Calculated properties

compound, space group, method, remark, formation energy [eV per atom]
YMo2N5, C2, r²SCAN, -, -0.76
Au2CuIn2, C2/m, r²SCAN, doubtful: it relaxed to a cell whose proportions differ from the given one's by over 8%, -0.01
HfP2S6, Fdd2, r²SCAN+rVV10, -, -0.78
LaZrO2, R-3m, OFR2, doubtful: it includes the strain energy of another functional's geometry, -2.73